## RbBa3O2 (Pmmn)
DFT-r2SCAN results
reflectance difference between polarizations at 633 nm: 30 points
mean interband contribution to Im ε between 800 and 2500 nm: 8.7
average C_abs/V of a small sphere in water (λ = 700–1350 nm): 37.9 μm² per μm³
average C_abs/V of a small sphere in water (λ = 400–700 nm): 20.8 μm² per μm³

## Sr3LaO4 (P4/nmm, no. 129)
DFT-r2SCAN results
reflectance difference between polarizations at 633 nm: 35 points
mean interband contribution to Im ε between 800 and 2500 nm: 4.8
average C_abs/V of a small sphere in water (λ = 700–1350 nm): 22.4 μm² per μm³
average C_abs/V of a small sphere in water (λ = 400–700 nm): 9.7 μm² per μm³